Computed values

CoNi2Si6 (I4/mmm) was studied in PBE, where its cell volume V equals 236.0 Å³ and its number of atoms in the cell equals 18.
Within r2SCAN+rVV10, CdInLiSe<sub>3</sub> (No. 8) is found to have a unit cell volume of 319.3 Å³, a number of atoms in the cell of 12 and a volume per atom of 26.61 Å³.
KIF6 (R-3) was studied in r2SCAN (remark: doubtful: two programs disagree under PBEsol), where its volume of the unit cell (hexagonal axes, 24 atoms) equals 374.7 Å³.
Within HSE06, antiperovskite Ca3SnO (Pm-3m) is found to have a unit cell volume (5 atoms) of 112.8 Å³.
Al<sub>2</sub>AsBi (No. 115) was studied in PBEsol, where its unit cell volume equals 110.3 Å³ and its number of atoms in the cell equals 4.
Ge<sub>3</sub>PbSi<sub>2</sub> (No. 156) was studied in optB88-vdW, where its unit cell volume equals 306.4 Å³ and its number of formula units Z equals 2.
TiNi2Si6 (Immm) was studied in r2SCAN, where its volume of the conventional unit cell equals 252.6 Å³ and its number of atoms in the cell equals 18.
Within r2SCAN, Ba2AlTaO6 (Fm-3m) is found to have a cell volume V of 507.0 Å³, a number of formula units Z of 4 and a volume per atom of 12.68 Å³.
NaAcO (P4/nmm) was studied in r2SCAN, where its conventional cell volume equals 188.5 Å³ and its number of formula units Z equals 2.
zinc blende InSb was studied in PET-MAD-S 1.6 (machine-learned potential), where its conventional cell volume equals 279.8 Å³ and its number of atoms in the cell equals 8.
Br<sub>2</sub>Mg (No. 164) was studied in PBEsol, where its volume of the unit cell (3 atoms) equals 83.40 Å³ and its volume per atom equals 27.80 Å³.
Cl<sub>2</sub>IrLa<sub>2</sub> (No. 164) was studied in r2SCAN, where its unit-cell volume (5 atoms) equals 148.3 Å³ and its volume per atom equals 29.66 Å³.